| Compound | Space group | Case | Theory | Remark | Result | measured |
|---|---|---|---|---|---|---|
| Nb6MoRu5 | Immm | - | r²SCAN | - | dip position in the reflection spectrum 730 nm; dip reflectivity R_dip 56 % | - |
| La4CoSn | C2/m | - | r²SCAN | - | mass per unit volume 6.76 g/cm3 | - |
| cubic CoAgAl2 | Fm-3m | - | r²SCAN | - | a-axis length 6.011 Å; mass per unit volume 6.751 g/cm3; mean distance to the closest neighbouring atom 2.603 Å; shortest Al–X distance (X in the first shell) 2.603 Å; longest Al bond length in the first coordination shell 2.603 Å | - |
| orthorhombic La2Pd2O3N | Fmmm | - | r²SCAN | - | lowest zone-centre optic mode frequency (negative when imaginary) -289.2 cm-1 | - |
| tetragonal Ca2HfNbSe6 | P4/mmm | lattice parameters set to Sr2HfNbSe6 values | GGA-PBEsol | - | theoretical E_gap 0.00 eV | - |
| trigonal Na14Cd2O9 | P-3 | native O interstitial | HSE | - | (0/1+) defect level above the top of the valence band 0.18 eV; (0/1+) defect level below the bottom of the conduction band 2.70 eV | - |
| hexagonal YMO | P63cm | - | r2SCAN+U | - | shear elastic modulus 77.1 GPa; E-modulus 200 GPa; negative ratio of transverse to axial strain 0.30; mass per unit volume 5.12 g/cm3; bulk modulus of elasticity 162 GPa; universal anisotropy 0.39 | density = 5.14 g/cm³ (hexagonal, single crystal) |
| monoclinic Ba3Ge4As6 | P21/m | - | r2SCAN+rVV10 | - | mean atoms-in-molecules (AIM) basin volume for Ba 27.9 Å^3; mean atoms-in-molecules (AIM) basin volume for Ge 19.7 Å^3; mean atoms-in-molecules (AIM) basin volume for As 32.1 Å^3 | - |
| monoclinic Ca2MoO5 | C2 | - | r²SCAN | - | refractive index for light polarized along the b axis 1.819; index of refraction (polarization at polar angle 36° from z, azimuth 0° from x) 1.870; index of refraction (polarization at polar angle 54° from z, azimuth 180° from x) 1.957 | - |
| trigonal CuScTe2 | P3m1 | - | r2SCAN+rVV10 | - | ΔE_hull 36 meV per atom; cohesion energy 4.23 eV per atom; mass per unit volume 5.91 g/cm3; formation energy E_f calculated with spin–orbit coupling (SOC) -0.880 eV per atom | - |
| orthorhombic Ti3Sn | - | - | r²SCAN | - | rms Fermi velocity 2.00 10⁵ m/s; ħω_p,a 1.98 eV; ω_p (E ∥ b) 1.34 eV; plasma energy along the c direction 1.89 eV | - |
| orthorhombic CdZnS2 | Pna21 | S on the Zn site | HSE | - | (2-/1-) defect level above the top of the valence band 2.13 eV; (2-/1-) defect level below the bottom of the conduction band 0.55 eV | - |
| NbVCrRu | P4mm | - | r²SCAN | - | ħω_p (intraband, unscreened) 4.22 eV; minimum unscreened ħω_p over polarizations 3.69 eV; lowest plasmon energy 10.87 eV; solar absorptivity of the opaque material 38 %; daylight transmittance of a 10 nm film 12 %; spectral extent of optical hyperbolicity 0.00 eV | - |
| trigonal La2YP3 | P-3m1 | - | r2SCAN+rVV10 | - | electric field gradient (EFG) V_zz at lanthanum nuclei -0.26 ×10²¹ V/m²; electric field gradient asymmetry η at the lanthanum nucleus 0.00; magnitude of the La quadrupole coupling constant 1.30 MHz; La NQR frequency ν_NQR (highest line) 0.279 MHz; electric field gradient (EFG) V_zz at yttrium nuclei 0.12 ×10²¹ V/m²; electric field gradient asymmetry η at the yttrium nucleus 0.00 | - |
| triclinic CsSb2S4 | P-1 | - | perturbation theory (r2SCAN) | - | ε_∞ (AMSET input) 6.9 | - |
| cubic ScHfNiRu | F-43m | - | r²SCAN | - | formation energy -0.59 eV per atom | - |
| NbPCl10 | P-1 | - | r2SCAN+rVV10 | - | m_e* at 3° from b 1.9 m_e; conduction-band effective mass at 6° from the c axis 5.3 m_e; electron effective mass at 7° from the normal to the bc plane 9.2 m_e | - |
| a-Ga2O3–ZnO–GeO2 (29.9 mol% Ga2O3, 49.4 mol% ZnO, 20.8 mol% GeO2) | - | - | r2SCAN with HSE06's shift | a learned potential made the glass | n (λ = 633 nm) 1.903 | - |
| hexagonal Zr2Co4P3 | P-62m | - | r²SCAN | - | μ_0M_s 0.054 T; DOS spin polarization at E_F 81 % | - |
| orthorhombic MgPd4Au | Cmmm | - | r²SCAN | - | C44 77.6 GPa; C55 75.3 GPa; C66 77.2 GPa | - |
| monoclinic AuIr(SO4)2 | C2/m | - | r2SCAN + SOC | - | valence-band spin splitting 0.00 meV; valence-band spin-splitting coefficient α 0.00 eV Å; CB spin splitting 0.00 meV; CB spin-splitting coefficient α 0.00 eV Å | - |
| orthorhombic perovskite lanthanum gallate | - | - | r2SCAN+D4 | without LO-TO splitting | highest optical phonon frequency at Γ 717 cm-1 | - |
| trigonal AlCrAsO6 | P-31c | - | r2SCAN+U | - | B/G ratio 1.57; longitudinal sound velocity 8.95 km s⁻¹; transverse speed of sound 5.25 km s⁻¹; mean acoustic wave velocity 5.82 km s⁻¹; Debye characteristic temperature 830 K; theoretical minimum κ_L 2.5 W/(m·K) | - |
| trigonal CeHIBr | P-3m1 | - | r2SCAN+rVV10 | - | magnitude of the I quadrupole coupling constant 119 MHz; I NQR frequency ν_NQR (highest line) 35.7 MHz; electric field gradient (EFG) V_zz at bromine nuclei 1.81 ×10²¹ V/m²; electric field gradient asymmetry η at the bromine nucleus 0.20; magnitude of the Br quadrupole coupling constant 13.5 MHz; Br NQR frequency ν_NQR (highest line) 6.81 MHz | - |